DFT results

formula & symmetry & functional & remark & result \\
\hline
lithium gallium hydride (LiGaH$_4$) & I4$_1$/amd & r2SCAN & - & magnetic moment 0.00 μB per formula unit \\
FrNiFeF$_6$ & Imma & r2SCAN+U & - & total magnetic moment per formula unit 3.00 μB \\
BiSbTeSe$_2$ & R3m & r2SCAN+rVV10 & - & magnetic moment 0.00 μB per formula unit \\
Mo$_4$B$_2$C$_3$ & P6$_3$/mmc & r2SCAN & - & total spin moment 0.00 μB/formula unit \\
Ti$_2$FeCo & P4/mmm & rMS-RPBEl & - & total magnetic moment per formula unit 0.90 μB \\
Ti$_2$V$_4$C$_5$ & C2/m & r2SCAN & - & magnetic moment 0.00 μB/formula unit \\
Rb$_2$NaFeF$_6$ & Fm-3m & r2SCAN & other calculations of this phase find no net moment & magnetic moment 5.0 μB per formula unit \\
Ba$_2$Ta$_2$O$_7$ & Cmcm & r2SCAN & - & total spin moment 0.00 μB per formula unit \\
disodium cyanamide (Na$_2$CN$_2$) & C2/m & r2SCAN & - & total spin moment per formula unit 0.00 μB \\
Y3Pd15Bi2 & P4/mmm & r2SCAN & - & total magnetic moment 0.00 μB per formula unit \\
YbPdGe & Imm2 & r2SCAN & - & net moment per formula unit 0.02 μB \\
Cs$_3$TeSe & P-6 & r2SCAN+rVV10 & - & net moment 0.00 μB/formula unit \\
LiCu$_2$Si & Fm-3m & r2SCAN & - & net magnetic moment 0.00 μB per formula unit \\
Ag$_2$SiSe$_3$ & C2/m & r2SCAN+rVV10 & - & total magnetic moment 0.00 μB/formula unit \\
CaFeAgAs2 & P21/c & HSE06 & - & net moment per formula unit 0.00 μB \\
NaNb$_2$O$_4$Br$_3$ & Cmm2 & r2SCAN & - & net moment per formula unit 0.00 μB \\
Nb$_5$W & Cmmm & r2SCAN & - & total spin moment 0.00 μB/formula unit \\
ZnCoTe$_2$ & Pmmm & PBEsol & - & net magnetic moment per formula unit 0.00 μB \\
FeGe2S5 & C2221 & r2SCAN & - & net magnetic moment 0.00 μB/formula unit \\
antimony trioxide (Sb$_2$O$_3$) & P2$_1$/c & r2SCAN+rVV10 & - & net magnetic moment per formula unit 0.00 μB \\
RbAg$_3$Al$_2$ & Cmcm & r2SCAN & - & net magnetic moment 0.00 μB/formula unit \\
Ni6Fe3S8 & R-3m & r2SCAN & - & total spin moment per formula unit 0.00 μB \\
IrPS & P213 & r2SCAN+rVV10 & - & magnetic moment 0.00 μB/formula unit \\
CsPtTl & Pnma & PBE & - & total spin moment 0.00 μB/formula unit \\
Mg$_4$Ti$_3$O$_{10}$ & C2 & HSE06 & - & total magnetic moment per formula unit 0.00 μB \\
CdGa2O2 & P21/c & r2SCAN & - & magnetic moment per formula unit 0.00 μB \\
Sc$_2$Mn$_3$Ir & R-3m & r2SCAN & doubtful: it relaxed to a cell whose proportions differ from the given one's by over 8%; another spin order may be lower & net magnetic moment 7.87 μB per formula unit \\
USn & Pm-3m & HSE03 & another spin order may be lower & net magnetic moment 3.49 μB/formula unit \\
LuCuZnSe$_3$ & R3m & r2SCAN & - & total spin moment 0.00 μB per formula unit \\
Sc$_4$P$_3$Te & R-3m & r2SCAN & - & net moment 0.00 μB/formula unit \\
Nb$_2$SbO$_7$F & Cmmm & r2SCAN+rVV10 & - & net magnetic moment per formula unit 0.00 μB \\
YFe & P6$_3$/mmc & r2SCAN+rVV10 & - & net magnetic moment 0.00 μB/formula unit \\